Calculated properties

According to DFT-PBEsol, Ag in Fm-3m has a volume of the unit cell (4 atoms) of 66.60 Å³.

According to DFT (r2SCAN), RuPt4 in I4/m has a volume of the unit cell of 149.0 Å³ and a number of atoms in the cell of 10.

According to SevenNet-l3i5 (machine-learned potential), MgLa2Y in I-4m2 has a volume of the unit cell (8 atoms) of 259.4 Å³ and a volume per atom of 32.43 Å³.

At the DFT-PBE level, V5Cu4Ga4 in I4/m shows a volume of the unit cell of 359.3 Å³, a number of formula units Z of 2 and a volume per atom of 13.82 Å³.